Crystal & Space group & Functional & Lowest q = 0 optical phonon frequency ν_opt (minus sign if imaginary) [1/cm] \\
\hline
LiNbIrTl & F-43m & BLYP & 129.2 \\
Ni2Cu3 & R-3m & GGA-PBEsol & 77.33 \\
Ga4ZnAu3Sr2 & P-4m2 & r²SCAN & 22.49 \\
AuCs3Cl2 & I4/mmm & rev-vdW-DF2 & 25.06 \\